Calculated properties

* Rb₃In₂Bi₃ (space group Cmcm): r²SCAN+rVV10 average Rb Bader charge 0.72 e, average In Bader charge 0.19 e, average Bi Bader charge -0.85 e
* Ca₁₃Nb₃Si₈O₃₆ (space group P1): r2SCAN average Ca Bader charge 1.63 e, average Nb Bader charge 2.74 e, average Si Bader charge 3.31 e, average O Bader charge -1.55 e
* BaPt₃GeSb (space group Cmcm): r2SCAN average Ba Bader charge 1.46 e, average Pt Bader charge -0.87 e, average Ge Bader charge 0.61 e, average Sb Bader charge 0.54 e
* La₃ScGa₂ (space group Ibam): r2SCAN average La Bader charge 0.97 e, average Sc Bader charge 1.16 e, average Ga Bader charge -2.03 e
* RuOF₂ (space group Pca2₁): r²SCAN+rVV10 average Ru Bader charge 2.02 e, average O Bader charge -0.93 e, average F Bader charge -0.55 e
* RbHPO₃F (space group P2₁/c): r2SCAN average Rb Bader charge 0.91 e, average H Bader charge 0.67 e, average P Bader charge 3.87 e, average O Bader charge -1.53 e, average F Bader charge -0.85 e
* BaAl₂SiS₆ (space group P1): r2SCAN average Ba Bader charge 1.60 e, average Al Bader charge 2.34 e, average Si Bader charge 2.70 e, average S Bader charge -1.50 e
* Y₂Ni₃PtIn₂ (space group P3m1): r2SCAN average Y Bader charge 1.69 e, average Ni Bader charge -0.71 e, average Pt Bader charge -1.52 e, average In Bader charge 0.13 e
* Ba₄PbTeBr₂ (space group P2/m): r²SCAN+rVV10 average Ba Bader charge 1.31 e, average Pb Bader charge -2.02 e, average Te Bader charge -1.44 e, average Br Bader charge -0.90 e
* NiPd4Se8 (space group R-3m): r2SCAN average Ni Bader charge 0.59 e, average Pd Bader charge 0.33 e, average Se Bader charge -0.24 e
* SrMg2Au4Al (space group R-3m): r2SCAN average Sr Bader charge 1.43 e, average Mg Bader charge 1.59 e, average Au Bader charge -1.59 e, average Al Bader charge 1.76 e
* ScTi2Ru (space group Immm): r2SCAN average Sc Bader charge 1.40 e, average Ti Bader charge 0.53 e, average Ru Bader charge -2.45 e
* MnSeO₄·H₂O (space group C2/c): r²SCAN+U average Mn Bader charge 1.62 e, average H Bader charge 0.65 e, average Se Bader charge 2.99 e, average O Bader charge -1.18 e
* Nb₂VW (space group Fm3̄m): r2SCAN average Nb Bader charge 0.41 e, average V Bader charge 0.47 e, average W Bader charge -1.30 e
* NbMn2Rh3 (space group Cmmm): r2SCAN average Nb Bader charge 1.40 e, average Mn Bader charge 0.77 e, average Rh Bader charge -0.98 e
* Mg₂Rh₅SiB₂ (space group P4/mbm): r2SCAN average Mg Bader charge 1.64 e, average Rh Bader charge -0.75 e, average Si Bader charge 0.63 e, average B Bader charge -0.07 e
* Fr₂PoCl₆ (space group Fm3̄m): r²SCAN+rVV10 average Fr Bader charge 0.89 e, average Po Bader charge 1.99 e, average Cl Bader charge -0.63 e
* Cu₂Mn₃TiS₈ (space group R3̄m): r2SCAN average Cu Bader charge 0.63 e, average Mn Bader charge 1.34 e, average Ti Bader charge 1.85 e, average S Bader charge -0.89 e
* Zr₂PS₂ (space group R3̄m): r²SCAN+rVV10 average Zr Bader charge 1.97 e, average P Bader charge -1.76 e, average S Bader charge -1.09 e
* Hf₅NbRu₄ (space group P4/mmm): r2SCAN average Hf Bader charge 1.40 e, average Nb Bader charge -0.57 e, average Ru Bader charge -1.61 e
* full-Heusler Co₂MnAl: r2SCAN average Co Bader charge -1.19 e, average Mn Bader charge 0.44 e, average Al Bader charge 1.94 e
* SrSc2Si3O10 (space group P21/m): r2SCAN average Sr Bader charge 1.69 e, average Sc Bader charge 2.17 e, average Si Bader charge 3.32 e, average O Bader charge -1.60 e
* Zr₂TiNiPd₃As₄ (space group Pm): r2SCAN average Zr Bader charge 1.68 e, average Ti Bader charge 1.45 e, average Ni Bader charge -0.11 e, average Pd Bader charge -0.51 e, average As Bader charge -0.79 e
* NaBaVO₄ (space group Cmcm): r2SCAN average Na Bader charge 0.90 e, average Ba Bader charge 1.64 e, average V Bader charge 2.23 e, average O Bader charge -1.19 e